Computed values

r2SCAN+rVV10 gives Ba2GeS4 (#62) a static k value of 15.4.
DFT (r2SCAN) predicts that GaIr2Nb (#139) has a real relative permittivity (n² − k²) at 633 nm of 15 and an imaginary part of the relative permittivity at 633 nm of 24.